Computed values

- tetragonal Hf3Co (P4/mmm): PBEsol+DMFT Sommerfeld coefficient 13.160 mJ/(mol K²)